Simulation summary

compound & symmetry & theory & result \\
\hline
NaHgPbAs & F-43m & r2SCAN+rVV10 & N(E_F) including spin-orbit coupling 0.06 per eV per atom \\
Bi₂Y & Pnma & r2SCAN+rVV10 & N(E_F) including spin-orbit coupling 0.47 per eV per atom \\
As₃GeLa₈Te₄ & R3̄m & r2SCAN+rVV10 & N(E_F) including spin-orbit coupling 0.41 per eV per atom \\
Sc3Zr3MnSb2 & P-62m & DFT (r2SCAN) & N(E_F) including spin-orbit coupling 0.58 per eV per atom \\
Hf4Al3C6 & P63/mmc & DFT (r2SCAN) & N(E_F) including spin-orbit coupling 0.06 per eV per atom; cohesive energy with SOC 6.97 eV atom⁻¹ \\
Mo₂Pt₆Rh & C2/m & DFT (r2SCAN) & N(E_F) including spin-orbit coupling 0.73 per eV per atom \\
AlHf₂Mo & Fm3̄m & DFT (r2SCAN) & N(E_F) including spin-orbit coupling 0.55 per eV per atom \\
Ca3Ir4In7 & C2/m & DFT (r2SCAN) & N(E_F) including spin-orbit coupling 0.46 per eV per atom \\
AgAuIn & I4mm & DFT (r2SCAN) & N(E_F) including spin-orbit coupling 0.29 per eV per atom \\
MoTa₂Ti & Immm & DFT (r2SCAN) & N(E_F) including spin-orbit coupling 1.00 per eV per atom \\
Ca2CoIr3Ge4 & P-4m2 & DFT (r2SCAN) & N(E_F) including spin-orbit coupling 0.43 per eV per atom \\
Bi₂MnTe₆Tl₃ & C2/m & r2SCAN+rVV10 & N(E_F) including spin-orbit coupling 0.34 per eV per atom \\
TaNb9 & P4/mmm & DFT (r2SCAN) & N(E_F) including spin-orbit coupling 1.39 per eV per atom; cohesive energy with SOC 6.47 eV atom⁻¹ \\
Nb₂Se₂Te₄Ti & R3m & r2SCAN+rVV10 & N(E_F) including spin-orbit coupling 0.47 per eV per atom \\
Y8Pt & P-62m & DFT (r2SCAN) & N(E_F) including spin-orbit coupling 1.16 per eV per atom; cohesive energy with SOC 4.49 eV atom⁻¹ \\
PtSi₂Y₃Zn₃ & P6̄2m & DFT (r2SCAN) & N(E_F) including spin-orbit coupling 0.42 per eV per atom; cohesive energy with SOC 4.28 eV atom⁻¹ \\
CoMnRuTa & F4̄3m & DFT (r2SCAN) & N(E_F) including spin-orbit coupling 0.24 per eV per atom; cohesive energy with SOC 5.69 eV atom⁻¹ \\
Ba₂CrTe₃ & Pnma & r2SCAN+rVV10 & N(E_F) including spin-orbit coupling 0.46 per eV per atom \\
NiVTe4 & P2/m & r2SCAN+rVV10 & N(E_F) including spin-orbit coupling 0.37 per eV per atom \\
BiSbSc₂Y₂ & I4mm & r2SCAN+rVV10 & N(E_F) including spin-orbit coupling 0.78 per eV per atom \\
Cr₂IrNi₆ & Fmmm & DFT (r2SCAN) & N(E_F) including spin-orbit coupling 1.25 per eV per atom; cohesive energy with SOC 4.52 eV atom⁻¹ \\
Mo₃Ta₂Ti & P4/mmm & DFT (r2SCAN) & N(E_F) including spin-orbit coupling 1.08 per eV per atom \\
Fr₃Se₂Te₂ & P1̄ & r2SCAN+rVV10 & N(E_F) including spin-orbit coupling 0.60 per eV per atom \\
Ag₂Au₃Ba & Cmcm & DFT (r2SCAN) & N(E_F) including spin-orbit coupling 0.35 per eV per atom \\